KTl$_2$La$_3$Se$_6$ (#164); r²SCAN; unit-cell volume (Z = 1): 389.0 Å³
Al (#225); rSCAN; unit-cell volume (4 atoms): 64.01 Å³
ZrCo$_2$In (#71); PET-OMat-S (machine-learned potential); unit-cell volume (Z = 2): 124.0 Å³
K$_2$Ca$_2$Cl$_5$Br (#65); PET-MAD-S 1.6+D3(BJ) (machine-learned potential); unit-cell volume: 624.5 Å³; number of formula units Z: 2; volume per atom: 31.22 Å³
TiGeO$_4$ (#65); SevenNet-0 (machine-learned potential); unit-cell volume: 123.0 Å³; number of atoms in the cell: 12
Ca$_3$Mg (#187); BEEF-vdW; unit-cell volume: 154.0 Å³; number of atoms in the cell: 4
TiBi$_2$AlO$_6$ (#146); MACE-MPA-0 (machine-learned potential); unit-cell volume (hexagonal axes, Z = 3): 361.7 Å³
C$_8$H$_9$FN$_2$O$_3$ (#2); HSE06+D3; unit-cell volume: 412.3 Å³; number of atoms in the cell: 46